Simulation summary

1. Mg₂Co₅SiB₂ in P4/mbm, no. 127: r2SCAN, at 300 K with vibrations volume at 300 K with vibrations by r2SCAN 10.28 Å³ per atom